First-principles data

Within r2SCAN+rVV10, K(110) in contact with W-terminated WC(0001) is found to have a W_sep of 1.23 J/m2, a work of adhesion Wad (at most 2γ_metal) of 0.26 J/m2, an angle of contact of 0 ° and an interfacial distance of 3.18 Å.

Zr6AuBi (space group I4/mmm) was studied in r²SCAN, where its nearest-neighbour spacing d(Zr–Zr) equals 3.06 Å, its nearest-neighbour bond length d(Zr–Au) equals 3.07 Å and its nearest-neighbour bond length d(Zr–Bi) equals 3.07 Å.

CuLaBaSi3 (space group Fmmm) was studied in r²SCAN, where its nearest-neighbour bond length d(Cu–Si) equals 2.29 Å, its nearest-neighbour bond length d(La–Si) equals 3.31 Å and its nearest-neighbour bond length d(Ba–Si) equals 3.38 Å.

Within r2SCAN+rVV10, a-Al0.92Hf0.08OxNy (N/(N+O) = 0.5) (remark: a learned potential made the glass) is found to have an average Born effective charge of Al of 2.67 e, an average Born effective charge of Hf of 4.18 e, an average Born effective charge of N of -2.43 e and an average Born effective charge of O of -2.10 e.